Calculated properties

| crystal | space group | theory | resistivity–mean free path product along the worst axis [×10⁻¹⁶ Ω m²] |
|---|---|---|---|
| rhombohedral YNiCu$_{2}$ | R3m | r²SCAN | 20.6 |